{"formula": "PtTl₂", "sg": "Fm-3m", "xc": "DFT (r2SCAN)", "E_form [eV atom⁻¹]": -0.12}
{"formula": "KBa3Ge4", "sg": "Pmm2", "xc": "DFT (r2SCAN)", "E_form [eV atom⁻¹]": -0.59}
{"formula": "Sr2Pd8Al9", "sg": "R-3m", "xc": "DFT (PBE)", "E_form [eV atom⁻¹]": -0.68}
{"formula": "ZrHf₂C₃", "sg": "P-3m1", "xc": "DFT (PBE)", "remark": "doubtful: it includes the strain energy of another functional's geometry", "E_form [eV atom⁻¹]": -0.97}